First-principles data

According to r2SCAN+rVV10, monoclinic PdTaTe2 (P2_1/c) has a calculated energy gap of 0.00 eV.
At the dielectric-dependent PBE0 level, amorphous B0.8Si0.2O1.6 on Si3Ge (remark: a learned potential made the glass; this method failed its lab check) shows a calculated gate dielectric bandgap of 10.384 eV.
At the DFT-r2SCAN level, tetragonal PdTi3O (I4/mcm) shows a magnetic moment per atom of 0.26 μB per atom.
At the DFT-r2SCAN level, Sc2NiCu3 (R-3m) (remark: metallic, and in good metals electrons carry most of the heat) shows a Pugh ratio (K/G) of 2.34, a longitudinal wave speed c_L of 5.52 km s⁻¹, a transverse speed of sound of 2.88 km s⁻¹, an average sound speed v_avg of 3.23 km s⁻¹, a T_Debye of 395 K and a minimal lattice thermal conductivity (k_min) of 1.1 W/m·K.
According to r2SCAN+rVV10, triclinic C6H7NO6S2 (P-1) has an E_hull of 357 meV atom⁻¹, a crystal binding energy relative to isolated atoms of 4.54 eV per atom and a volumetric mass density of 1.85 g/cm³.
At the r2SCAN+rVV10 level, orthorhombic HgK2HCl5 (Cmc2_1) shows an E_hull of 22 meV atom⁻¹, a crystal binding energy relative to isolated atoms of 2.73 eV per atom, a volumetric mass density of 3.38 g/cm³ and a formation energy per atom including spin-orbit coupling of -1.449 eV per atom.
According to DFT-r2SCAN, cubic Ga2V3N (P4_132) has a color coordinate L* of 76, an a* (CIELAB colour) of 0.00, a color parameter b* of 6 and a chroma (C*_ab) of 6.
According to r2SCAN+rVV10 with HSE06 band edges, Ge on Te's site in Ga2GeTe (I-42d) (in the growth that favours it most) (remark: further charges may be stable) has a formation energy at the VBM for charge state -1 of 1.20 eV and a formation energy at the VBM for charge state -2 of 1.33 eV.
At the DFT-r2SCAN level, tetragonal Cu8PtNi (P4/m) shows a lowest zone-center optical phonon frequency (negative if imaginary) of 113.5 1/cm.
At the DFT-HSE06 level, the (101) surface of BaZrO3 (Imma) (ending in ZrO2 over BaO, from the bulk band edges) shows a surface ionisation energy of 6.29 eV.
According to r2SCAN+U, trigonal AuCu9Ag2O6 (P-3m1) has a magnetic moment per atom of 0.00 μB per atom.
According to Boltzmann equation in r2SCAN, calcite-type LuBO3 has a coherence fraction κ_C/(κ_P + κ_C) at room temperature from r2SCAN BTE calculations of 2.55 %, a ratio of maximum to minimum directional lattice thermal conductivity at room temperature from the Boltzmann transport equation with the r2SCAN functional of 1.10, a minimum over directions of the r2SCAN lattice thermal conductivity (LTC) at room temperature of 8.59 W/m·K, a r2SCAN BTE mode-averaged phonon linewidth normalized by frequency at room temperature of 1.66 % and an isotropic average of the lattice thermal conductivity tensor at room temperature (Boltzmann transport, r2SCAN meta-GGA) of 8.87 W/m·K.
According to r2SCAN + spin-orbit coupling, tetragonal Sn2CdBeAs4 (I-4) (remark: The undoped crystal's own electrons and holes change the coefficient by 10 μV/K or more up to 10¹⁸ per cm³ at 600 K and up to 10¹⁹ at 900 K, and the second set's often at heavier doping and lower temperature too. Those values, of which some even have their sign reversed, hang on the gap, and on giving electrons and holes the same relaxation time. r2SCAN usually makes a gap too narrow. HSE06 gives these bands a gap of 0.77 eV) has an undoped electrical conductivity over relaxation time along the a axis at room temperature of 0.00024 ×10¹⁸ per Ω m s, an undoped electrical conductivity over relaxation time along the a axis at 600 K of 0.043 ×10¹⁸ per Ω m s, an undoped electrical conductivity over relaxation time along the a axis at 900 K of 0.35 ×10¹⁸ per Ω m s, an intrinsic c-axis conductivity per unit relaxation time (σ_c/τ) at room temperature of 0.00015 ×10¹⁸ per Ω m s, an intrinsic c-axis conductivity per unit relaxation time (σ_c/τ) at T = 600 K of 0.028 ×10¹⁸ per Ω m s and an intrinsic c-axis conductivity per unit relaxation time (σ_c/τ) at T = 900 K of 0.22 ×10¹⁸ per Ω m s.
At the r2SCAN with HSE06 band edges level, a substitutional Co impurity at the Te site in hexagonal Bi3TeO9B (P6_3) (remark: further charges may be stable) shows a ZPL energy for hole capture by the -3 charge state of 2.05 eV, a Franck–Condon relaxation energy on hole trapping by the -3 charge state of 0.60 eV, an average phonon energy for hole capture in charge state -3 of 55 meV, a S (Huang–Rhys, lower bound) for h⁺ capture at q = -3 of 10.9 and a free-to-bound emission peak (radiative hole capture, initial q = -3) of 1.45 eV.
According to DFT-PBEsol, a substitutional N impurity at the O site (site 2 of 6) in monoclinic ZrSc3O6 (P2_1/m) (1 of 24 replaced) has an energy of substitution of 2.90 eV.
According to DFT-r2SCAN, cubic Cr4FeCuSe8 (F-43m) has a magnetic moment per atom of 0.50 μB per atom.